First-principles data

| Formula | Symmetry | Theory | Energy of formation [eV per atom] |
|---|---|---|---|
| CaAl₂Se₄ | Cccm, No. 66 | r2SCAN+rVV10 | -1.40 |